Computed values

With MACE-MPA-0+D3(BJ) (machine-learned potential), we obtain for C<sub>12</sub>H<sub>10</sub>Cl<sub>2</sub>ZnN<sub>2</sub>O<sub>4</sub> [No. 2] (remark: doubtful: it relaxed to a cell whose proportions differ from the given one's by over 8%) a unit-cell volume (31 atoms) of 338.7 Å³ and a volume per atom of 10.93 Å³.

Calculations on Cs2PtS2 [Immm] with DFT-HSE06 yield a unit-cell volume of 292.9 Å³, a number of atoms in the cell of 10 and a volume per atom of 29.29 Å³.

With DFT-PBE, we obtain for Er4Ni13C4 [Cmmm] a unit-cell volume of 534.7 Å³ and a number of atoms in the cell of 42.

Calculations on Li<sub>3</sub>Zn [No. 123] with PET-OMAD-S (machine-learned potential) yield a unit-cell volume (4 atoms) of 67.23 Å³.

Calculations on chalcopyrite AgGaTe<sub>2</sub> with r2SCAN+rVV10 yield a unit-cell volume of 482.4 Å³, a number of atoms in the cell of 16 and a volume per atom of 30.15 Å³.

Calculations on Cs2BaSrI6 [P21/m] with r2SCAN+rVV10 yield a unit-cell volume of 945.0 Å³ and a number of formula units Z of 2.

With DFT-PBE, we obtain for Ba<sub>3</sub>BeO<sub>3</sub>Te [No. 167] a unit-cell volume (hexagonal axes, 48 atoms) of 1138 Å³.

With DFT-PBEsol, we obtain for MoRhNi<sub>2</sub> [No. 123] a unit-cell volume of 49.38 Å³, a number of atoms in the cell of 4 and a volume per atom of 12.35 Å³.

With DFT-PBEsol, we obtain for Co2CuPtPd2Si6 [Pm] (remark: doubtful: the cells may differ in a second way, such as a distortion that only some of them made, so their differences needn't come from the stated change) a unit-cell volume of 168.9 Å³ and a number of formula units Z of 1.

Calculations on SnGe<sub>2</sub>C<sub>3</sub> [No. 44] with DFT-PBEsol yield a unit-cell volume of 157.6 Å³ and a number of atoms in the cell of 12.

With r2SCAN+U, we obtain for Hg2FeWO6 [C2/m] a unit-cell volume (40 atoms) of 962.4 Å³ and a volume per atom of 24.06 Å³.

With SevenNet-0 (machine-learned potential), we obtain for WTaGe2Si2 [Cm] a unit-cell volume of 182.5 Å³ and a number of atoms in the cell of 12.

Calculations on CdSnO<sub>2</sub> [No. 99] with r2SCAN+rVV10 yield a unit-cell volume (Z = 1) of 66.31 Å³.

With optB88-vdW, we obtain for TaSnS<sub>4</sub> [No. 10] a unit-cell volume (Z = 1) of 134.9 Å³ and a volume per atom of 22.49 Å³.

With DFT-r2SCAN, we obtain for Ag<sub>4</sub>SO<sub>4</sub> [No. 121] a unit-cell volume of 277.7 Å³ and a number of atoms in the cell of 18.

Calculations on MoIr [No. 65] with HSE12s (remark: doubtful: it relaxed to a cell whose proportions differ from the given one's by over 8%) yield a unit-cell volume of 116.7 Å³ and a number of atoms in the cell of 8.

With r2SCAN+U, we obtain for Tl<sub>3</sub>TiF<sub>6</sub> [No. 71] a unit-cell volume of 392.0 Å³ and a number of atoms in the cell of 20.

With LDA+U, we obtain for SnSiO4 [P63] a unit-cell volume of 212.7 Å³, a number of atoms in the cell of 12 and a volume per atom of 17.73 Å³.

With DFT-r2SCAN, we obtain for Ba<sub>2</sub>AuAl<sub>4</sub>Si<sub>3</sub> [No. 115] a unit-cell volume of 219.9 Å³ and a number of formula units Z of 1.

With DFT-PBEsol, we obtain for Ca<sub>3</sub>InO [No. 221] a unit-cell volume (5 atoms) of 112.1 Å³ and a volume per atom of 22.41 Å³.

With DFT-PBEsol, we obtain for La<sub>4</sub>PTe<sub>2</sub>Se [No. 10] a unit-cell volume (Z = 1) of 237.6 Å³.

With DFT-PBEsol, we obtain for GaAl3PSb3 [Cm] a unit-cell volume of 425.7 Å³, a number of atoms in the cell of 16 and a volume per atom of 26.61 Å³.

Calculations on TiZrSnC [No. 187] with BEEF-vdW yield a unit-cell volume of 133.4 Å³ and a number of formula units Z of 2.

With DFT-HSE06, we obtain for Hf<sub>2</sub>TaVGe<sub>2</sub> [No. 71] a unit-cell volume (12 atoms) of 207.2 Å³ and a volume per atom of 17.27 Å³.

With DFT-r2SCAN, we obtain for Ti6Sb2N [P-3m1] a unit-cell volume of 144.1 Å³ and a number of atoms in the cell of 9.

With CHGNet 0.3.0 (machine-learned potential), we obtain for orthorhombic LaTaO<sub>4</sub> a unit-cell volume (Z = 4) of 338.6 Å³ and a volume per atom of 14.11 Å³.

Calculations on Nb<sub>8</sub>Mn [No. 139] with DFT-PBEsol yield a unit-cell volume (Z = 2) of 299.8 Å³ and a volume per atom of 16.66 Å³.

Calculations on SnSeTe [No. 156] with PBE+D3(BJ) yield a unit-cell volume of 80.76 Å³ and a number of formula units Z of 1.

With DFT-r2SCAN, we obtain for alpha-quartz SiO<sub>2</sub> [No. 154] a unit-cell volume (9 atoms) of 113.9 Å³ and a volume per atom of 12.66 Å³.

With r2SCAN+rVV10, we obtain for La<sub>2</sub>InBi<sub>4</sub> [No. 115] a unit-cell volume (Z = 1) of 228.9 Å³.

With rVV10, we obtain for TiP<sub>2</sub>O<sub>6</sub>F<sub>2</sub> [No. 147] a unit-cell volume of 144.9 Å³ and a number of formula units Z of 1.

With r2SCAN+rVV10, we obtain for CuNbF8 [Cmmm] a unit-cell volume of 241.2 Å³ and a number of formula units Z of 2.